AlAuCs2As2 (Ibam) | HSE06 | calculated smallest valence-to-conduction band separation at the same k-point 2.00 eV
AlMg2LuTe5 (R-3m) | HSE06 | calculated smallest valence-to-conduction band separation at the same k-point 1.00 eV
Ga3AgAs2Se2 (P-4m2) | HSE06 | calculated smallest valence-to-conduction band separation at the same k-point 1.00 eV
Be11SiB2C4 (P3m1) | HSE06 | calculated smallest valence-to-conduction band separation at the same k-point 2.91 eV
TiNa2Cs2Te4 (C222) | HSE06 | calculated smallest valence-to-conduction band separation at the same k-point 2.12 eV
MgK2H4 (I4/mmm) | HSE06 | calculated smallest valence-to-conduction band separation at the same k-point 4.96 eV
LuAlWO6 (P312) | r²SCAN+rVV10 | calculated smallest valence-to-conduction band separation at the same k-point 3.45 eV
CuCd2AlTe4 (I-42m) | HSE06 | calculated smallest valence-to-conduction band separation at the same k-point 1.81 eV | density 5.46 g/cm³ | E_hull (compound itself excluded from the hull) 14 meV/atom
HfMgBi2O6 (P21/c) | HSE06 | calculated smallest valence-to-conduction band separation at the same k-point 4.14 eV
KAlTe2 (I-42d) | HSE06 | calculated smallest valence-to-conduction band separation at the same k-point 3.04 eV | density 3.62 g/cm³
CrZn2O4 (Fd-3m) | r²SCAN+U | calculated smallest valence-to-conduction band separation at the same k-point 1.57 eV
HeCs2SiF6 (P-3m1) | r²SCAN0 | calculated smallest valence-to-conduction band separation at the same k-point 9.87 eV | density 3.16 g/cm³ | E_hull (compound itself excluded from the hull) 46 meV/atom
PdLi2S2 (Cmc21) | HSE06 | calculated smallest valence-to-conduction band separation at the same k-point 2.30 eV
Si3N2H3Cl11 (P3) | r²SCAN+D4 | calculated smallest valence-to-conduction band separation at the same k-point 3.29 eV
CsK2AuO2 (Pnnm) | HSE06 | calculated smallest valence-to-conduction band separation at the same k-point 2.97 eV
Mg2SrN2 (P-3m1) | HSE06 | calculated smallest valence-to-conduction band separation at the same k-point 2.95 eV | density 3.83 g/cm³ | E_hull (compound itself excluded from the hull) -22 meV/atom
Cs2UO4 (I4/mmm) | HSE06 | calculated smallest valence-to-conduction band separation at the same k-point 3.81 eV
AlMg2Si2N5 (P21) | HSE06 | calculated smallest valence-to-conduction band separation at the same k-point 5.67 eV
CrV2O5 (Cc) | r²SCAN+U | calculated smallest valence-to-conduction band separation at the same k-point 0.58 eV
ordered Cs0.5K0.5O (P-62m) | r2SCAN | calculated smallest valence-to-conduction band separation at the same k-point 2.74 eV
LiSiBO4 (C2221) | r2SCAN | calculated smallest valence-to-conduction band separation at the same k-point 7.34 eV
Ac2O2Te (I4/mmm) | HSE06 | calculated smallest valence-to-conduction band separation at the same k-point 3.07 eV
Ti2MgO4 (Fd-3m) | HSE06 | calculated smallest valence-to-conduction band separation at the same k-point 2.00 eV
NaPS2 (C2/c) | HSE06+D3 | calculated smallest valence-to-conduction band separation at the same k-point 2.58 eV | density 2.22 g/cm³